{"compound": "CrPt6Sb", "space_group": "P4/mmm", "method": "r²SCAN", "logarithmic derivative of the magnetic moment with respect to volume": 0.44, "bulk modulus [GPa]": 219}
{"compound": "Sn2InAuNi8", "space_group": "P3m1, no. 156", "system": "at 4 gigapascals", "method": "HSE06", "density of electronic states g(E) within roughly 0.4 eV on either side of the Fermi level [states/eV per atom]": 0.423}